Calculated properties

Cu2BeGeSe4 (space group I-4) by r2SCAN+rVV10 -> magnetic moment per formula unit 0.00 μB
AcH2F6 (space group C2/m) by DFT-r2SCAN -> total magnetic moment per formula unit 1.00 μB
FeCo2Ni9 (space group P4/mmm) by HSEsol -> magnetic moment per formula unit 14.34 μB
Li2CaSiO4 (lithium calcium silicate) (space group I-42m) by HSEsol -> magnetic moment per formula unit 0.00 μB
VSnPtSe6 (space group P3m1) by DFT (LDA) (remark: another spin order may be lower) -> total spin moment per formula unit 1.23 μB
ReGa2Ge (space group P42/mnm) by DFT-r2SCAN -> total magnetic moment 0.00 μB per formula unit
FePb (space group P6/mmm) by TM (remark: another spin order may be lower) -> net moment per formula unit 2.36 μB
InC2 (space group P-3m1) by r2SCAN+rVV10 -> magnetic moment per formula unit 0.00 μB
Sc11Hg4B20 (space group P-6m2) by DFT-r2SCAN -> magnetic moment per formula unit 0.00 μB
antifluorite disodium oxide by r2SCAN+rVV10 -> net magnetic moment 0.00 μB per formula unit
Rb3NaZn2F9 (space group P-3m1) by DFT-r2SCAN -> magnetic moment 1.00 μB per formula unit
BiMoO4 (space group Cmcm) by DFT-r2SCAN -> magnetic moment per formula unit 0.00 μB
CdNpBr6 (space group C2/m) by r2SCAN+rVV10 -> magnetic moment 0.00 μB/formula unit
Ba4HfIr2O12 (space group R-3m) by DFT-r2SCAN (remark: the magnetic order is undecided) -> magnetic moment 0.00 μB/formula unit
PbGeTeS (space group Pmn21) by DFT-PBE -> total spin moment 0.00 μB per formula unit
RuCo3Ni2 (space group Pmmm) by DFT-PBEsol (remark: another spin order may be lower) -> magnetic moment 5.70 μB/formula unit
ScCo4Au (space group F-43m) by WC -> magnetic moment 5.54 μB per formula unit
Ba4ZrO6 (space group R-3c) by r2SCAN0 -> total magnetic moment 0.00 μB per formula unit
ThCu5Sn (space group Pnma) by DFT-r2SCAN -> magnetic moment per formula unit 0.00 μB
Ag3SbS4 (space group Pmn21) by DFT-r2SCAN -> net moment 0.00 μB/formula unit
Ti2PNCl2 (space group P-3m1) by optB86b-vdW -> M_tot per f.u. 0.00 Bohr magnetons
NbCuSi (space group Pnma) by DFT-r2SCAN -> magnetic moment per formula unit 0.00 μB
Zr6OsCl15 (space group Im-3m) by r2SCAN+rVV10 -> total spin moment per formula unit 0.98 μB
MoTcTe2 (space group Pm) by r2SCAN+rVV10 -> net magnetic moment 0.00 μB/formula unit
YScTi2Fe6Al2 (space group Pm) by DFT-r2SCAN -> total magnetic moment per formula unit 0.00 μB
Cr5B3 (space group I4/mcm) by r2SCAN+D4 -> total spin moment per formula unit 0.00 μB
K2NiCl5 (space group I4mm) by DFT-HSE06 -> total spin moment per formula unit 1.00 μB
NaAgF4 (space group I4/mcm) by DFT-PBE -> net magnetic moment 0.00 μB/formula unit
LaYNi3 (space group Cmc21) by DFT-r2SCAN -> magnetic moment per formula unit 0.00 μB
Cs6C32Te9 (space group Pmm2) by r2SCAN+rVV10 -> total magnetic moment 0.00 μB per formula unit
Co4Pd3Ni2 (space group C2/m) by DFT-HSE06 -> total magnetic moment 10.84 μB/formula unit
Ca2Pt (space group Pnnm) by DFT-PBE -> magnetic moment per formula unit 0.00 μB